Calculated properties

rhombohedral Tb2FeCo3 (R-3m)
functional: r2SCAN
volume of the conventional unit cell (hexagonal axes): 280.8 Å³
number of atoms in the cell: 18
volume per atom: 15.60 Å³

CrSbF6 (R-3)
functional: PBEsol+U
conventional cell volume (hexagonal axes): 316.2 Å³
number of formula units Z: 3

hexagonal ScAl2B6 (P6/mmm)
functional: PBEsol
unit cell volume: 79.68 Å³
number of formula units Z: 1
volume per atom: 8.853 Å³

cubic SnPtGe (F-43m)
functional: optB88-vdW
conventional cell volume: 263.9 Å³
number of formula units Z: 4
volume per atom: 21.99 Å³

Na2Cd2GeSn (P-6m2)
functional: SevenNet-l3i5 (machine-learned potential)
cell volume: 145.8 Å³
number of formula units Z: 1

rhombohedral CuCoVO4 (R3)
functional: r2SCAN+U+rVV10
cell volume (hexagonal axes, 126 atoms): 1702 Å³

tetragonal NbRhPtCu (I-4m2)
functional: HSE06
cell volume V: 114.9 Å³
number of atoms in the cell: 8

orthorhombic BaCu5As3 (Cmcm)
functional: r2SCAN
conventional cell volume (Z = 4): 619.2 Å³

MoNb2TaC4 (Pmm2)
functional: PBEsol
cell volume: 86.22 Å³
number of atoms in the cell: 8

orthorhombic InGaSb2 (Pmc2_1)
functional: LDA
cell volume V: 245.1 Å³
number of formula units Z: 2

orthorhombic VW (Cmmm)
functional: PET-OMat-S (machine-learned potential)
volume of the unit cell: 59.36 Å³
number of atoms in the cell: 4

In2AlSb3 (I-4m2)
functional: PBEsol
unit-cell volume: 391.0 Å³
number of atoms in the cell: 12

monoclinic YIn2ScN4 (Pm)
functional: r2SCAN
conventional cell volume: 126.4 Å³
number of atoms in the cell: 8

rhombohedral TmBiO3 (R3c)
functional: HSE06
unit-cell volume (hexagonal axes, Z = 6): 471.6 Å³
volume per atom: 15.72 Å³

tetragonal Al3PAs2 (I-4m2)
functional: vdW-DF-cx
unit cell volume (12 atoms): 271.5 Å³

monoclinic CdZn5S3Se3 (Cm)
functional: LDA
volume of the unit cell: 503.6 Å³
number of formula units Z: 2
volume per atom: 20.98 Å³

Li4Ta3NbO12 (R3)
functional: r2SCAN+rVV10
unit cell volume (hexagonal axes, 60 atoms): 624.6 Å³

hexagonal MnFeGe (P6_3/mmc)
functional: OFR2
cell volume V (Z = 2): 71.11 Å³

half-Heusler ZrIrAs (F-43m)
functional: SCAN
unit cell volume: 223.8 Å³
number of formula units Z: 4
volume per atom: 18.65 Å³

Rb2Ti2O5 (P4/nmm)
functional: r2SCAN
volume of the unit cell (18 atoms): 296.1 Å³

trigonal RbK2AmV2O8 (P-3m1)
functional: r2SCAN
unit cell volume (14 atoms): 242.2 Å³

ScBSb2 (Amm2)
functional: CHGNet 0.3.0 (machine-learned potential)
unit cell volume (Z = 8): 703.9 Å³
volume per atom: 22.00 Å³

trigonal LaTaSbO6 (P312)
functional: r2SCAN
conventional cell volume: 130.8 Å³
number of formula units Z: 1

tetragonal HgMoNiIr (I4/mmm)
functional: PBEsol
volume of the conventional unit cell: 237.4 Å³
number of formula units Z: 4